{"compound": "tetragonal BaCaBiF", "space_group": "P4/nmm, No. 129", "method": "BEEF-vdW", "cell volume V (8 atoms) [Å³]": 256.4}
{"compound": "monoclinic SiSn", "space_group": "C2/m, No. 12", "method": "PET-OMat-S (machine-learned potential)", "volume of the conventional unit cell [Å³]": 442.1, "number of formula units Z": 8, "volume per atom [Å³]": 27.63}
{"compound": "trigonal Ga₂AlSb₃", "space_group": "P3m1, No. 156", "method": "GGA-PBE", "unit cell volume (Z = 2) [Å³]": 359.6}
{"compound": "C10H10Cl2CdN6O2", "space_group": "P-1", "method": "rVV10", "cell volume [Å³]": 332.5, "number of formula units Z": 1, "volume per atom [Å³]": 10.73}